{"formula": "monoclinic O6Sc3Y", "sg": "P21/m", "case": "T/K = 600", "xc": "r²SCAN", "lattice thermal conductivity κ_L in the a direction [W/(m K)]": 2.9, "κ_lat (b axis) [W/(m K)]": 4.8, "lattice thermal conductivity along the c axis [W/(m K)]": 3.3}
{"formula": "P-phase Cu2MoS4", "case": "fluorine at the sulfur position", "xc": "r2SCAN+rVV10 with HSE06 band edges", "E(+1/0) - E_VBM [eV]": 0.98, "E_CBM - E(+1/0) [eV]": 0.85}
{"formula": "YGa(BO3)2", "sg": "R-3", "xc": "DD-r2SCANH with spin-orbit coupling", "DD-r2SCANH minimum direct gap minus fundamental gap [eV]": 0.20}
{"formula": "Cu2MgSiSe3S", "sg": "Cm", "case": "holes", "xc": "r2SCAN+SOC", "maximum power factor divided by relaxation time at 300 K with a Seebeck coefficient magnitude of at least 100 μV/K [×10¹⁰ W/(m K² s)]": 16}
{"formula": "SbTe", "sg": "P-3m1", "case": "Sb and Te on each other's sites, charge: 0", "xc": "r2SCAN+rVV10", "ΔE for site exchange of a nearby atom pair [eV]": 0.31}
{"formula": "Nb4GaGeC2", "sg": "P-6m2", "xc": "r²SCAN", "modulus of rigidity [GPa]": 99.0, "E-modulus [GPa]": 254, "ν": 0.28, "mass density [g/cm³]": 7.75, "bulk modulus B [GPa]": 195, "universal anisotropy index A^U": 0.96}
{"formula": "monoclinic HgMg4O6Zn", "sg": "C2/m", "xc": "r²SCAN", "conduction-band effective mass [m_0]": 0.33}
{"formula": "hexagonal BiCaLi", "sg": "P-62m", "xc": "r2SCAN+rVV10", "average volume of lithium atoms by Bader partitioning [Å3]": 4.2, "average volume of calcium atoms by Bader partitioning [Å3]": 15.9, "average volume of bismuth atoms by Bader partitioning [Å3]": 58.3}
{"formula": "Cm2H4Te", "sg": "R-3m", "xc": "r²SCAN", "hull distance [meV per atom]": 10, "cohesive energy (E_coh) [eV atom⁻¹]": 3.62, "mass density [g/cm³]": 10.08, "total magnetization [μB per formula unit]": 0.00, "formation enthalpy with spin-orbit coupling [eV atom⁻¹]": -0.868}
{"formula": "hexagonal BGeTa2", "sg": "P63/mmc", "xc": "LDA", "computed band gap [eV]": 0.00}
{"formula": "Cs2SrCaBr6", "sg": "Fm-3m", "xc": "r2SCAN+SOC", "r2SCAN E_g w/ SOC [eV]": 5.02}
{"formula": "monoclinic Bi2CuO12Se4", "sg": "P21/c", "xc": "r2SCAN+U", "Se–O nearest-neighbor distance [Å]": 1.68, "Cu–O nearest-neighbor distance [Å]": 1.94, "Bi–O nearest-neighbor distance [Å]": 2.24}